Hg6S2Se5Zn (R3m) was studied in DFT-PBEsol, where its unit-cell volume (hexagonal axes) equals 1128 Å³ and its number of atoms in the cell equals 42.

magnesium nitride (P63/mmc) was studied in DFT-PBEsol, where its cell volume equals 125.8 Å³ and its number of atoms in the cell equals 10.

VCl2F (Fddd) was studied in DFT-r2SCAN, where its volume of the unit cell (64 atoms) equals 1404 Å³.

FeRbSe2 (C2/c) was studied in r²SCAN+rVV10, where its cell volume (16 atoms) equals 464.3 Å³ and its volume per atom equals 29.02 Å³.

Within DFT-PBE, cubic perovskite calcium stannate is found to have a volume of the conventional unit cell (5 atoms) of 67.23 Å³.

AlCmO3 (Pnma) was studied in DFT-r2SCAN, where its cell volume equals 212.2 Å³ and its number of atoms in the cell equals 20.

SiGeBi6O14 (C2) was studied in DFT-PBEsol, where its cell volume V equals 588.1 Å³, its number of formula units Z equals 2 and its volume per atom equals 13.37 Å³.

Within rev-vdW-DF2, BiBr2NdO2 (P4mm) is found to have a volume of the conventional unit cell (6 atoms) of 123.9 Å³.

Al4GaIn3La2 (Amm2) was studied in DFT (LDA), where its unit cell volume (20 atoms) equals 443.2 Å³.

Within r²SCAN+U, I8Mn2PuRb (P-3) is found to have a unit cell volume of 535.6 Å³ and a number of formula units Z of 1.

Within DFT-PBE, Sn2SeS (P4/mmm) is found to have a volume of the unit cell of 105.6 Å³ and a number of atoms in the cell of 4.

Within DFT-r2SCAN, YSc2In2N5 (Immm) is found to have a volume of the unit cell of 252.5 Å³, a number of formula units Z of 2 and a volume per atom of 12.62 Å³.

Within DFT-PBEsol, InO4ScZn (R3m) is found to have a cell volume V (hexagonal axes) of 263.3 Å³ and a number of atoms in the cell of 21.

Ga2HfTi (P4/mmm) was studied in r²SCAN-L, where its cell volume (4 atoms) equals 67.08 Å³.

ClF6PSr (Pnma) was studied in DFT-r2SCAN, where its conventional cell volume (36 atoms) equals 541.1 Å³.

Hg5Se2Te3 (R3m) was studied in DFT-PBEsol, where its conventional cell volume (hexagonal axes, 30 atoms) equals 965.6 Å³.

Within DFT-PBEsol, CaGe2Te3 (Immm) is found to have a volume of the unit cell (12 atoms) of 333.9 Å³.

potassium tetrafluorogallate (I-4m2) was studied in DFT-PBEsol, where its unit cell volume equals 191.1 Å³, its number of formula units Z equals 2 and its volume per atom equals 15.92 Å³.

ε-FeSi-type nickel monosilicide was studied in DFT-r2SCAN, where its unit cell volume equals 89.00 Å³, its number of atoms in the cell equals 8 and its volume per atom equals 11.12 Å³.

Within DFT-r2SCAN, MgRh6Ru (P4/mmm) is found to have a volume of the unit cell (8 atoms) of 111.4 Å³.

Ce2N3Ti (Immm) was studied in DFT-PBE, where its unit cell volume (Z = 2) equals 172.9 Å³.

Within DFT-PBE, NbTa (Pm-3m) is found to have a unit cell volume of 36.35 Å³, a number of atoms in the cell of 2 and a volume per atom of 18.17 Å³.

Within PET-OMAD-S (machine-learned potential), O5TaV (Pm) is found to have a cell volume of 86.54 Å³, a number of atoms in the cell of 7 and a volume per atom of 12.36 Å³.

AlGaGe2Ta8 (P422) was studied in DFT-HSE06, where its volume of the unit cell (12 atoms) equals 201.3 Å³ and its volume per atom equals 16.78 Å³.